First-principles data

crystal; symmetry; case; method; remark; result
theta-tantalum mononitride; P-6m2; holes in the valence band; HSE06 + SOC; -; "Seebeck coefficient (1e+18 cm⁻³ doping, 300 K) 5 uV/K; Seebeck coefficient (1e+19 cm⁻³ doping, 300 K) 25 uV/K; Seebeck coefficient (1e+20 cm⁻³ doping, 300 K) 37 uV/K"
Ti2S2TeSe; Pmc21; on the lattice of Sn2S2TeSe; r2SCAN+D3(BJ); -; "average nearest-neighbor distance 2.492 Å; average Ti-site bond length (6 nearest neighbors) 2.615 Å"
Ag2MgSiTe4; I-42m; antisite Si on the Mg sublattice (SiMg); r2SCAN+rVV10 with HSE06 band edges; further charges may be stable; emission FWHM at 300 K for electron capture in charge state +1 0.34 eV
CuScSnTe3; Cmcm; -; r2SCAN+rVV10; -; "conduction-band density-of-states effective mass 1.2 m_0; conduction-band effective DOS at 300 K 3.1e+19 cm^-3; gap to the next-higher conduction band 0.32 eV; hole effective mass 0.40 m_0; effective hole mass for density of states calculations 0.51 m_0; hole effective density of states (Nv) at 300 K 9.2e+18 cm^-3"
HfRhGe; Pnma; -; r2SCAN meta-GGA; -; "Im ε_inter at ħω = 3 eV 16; Im ε_inter at ħω = 5 eV 9.4"
MgMoS4; P2/c; -; TASK; -; mean density of states in a window of roughly ±0.4 eV centred on EF 0.135 states/eV per atom
MnNiIr2; I-4m2; -; r2SCAN + SOC; -; "orbital moment of Mn for c-axis magnetisation 0.079 μB; orbital moment per Mn atom (M ∥ a) 0.067 μB"
Zr3Nb4N8; R3m; -; r2SCAN meta-GGA; -; enthalpy of formation -1.5 eV/atom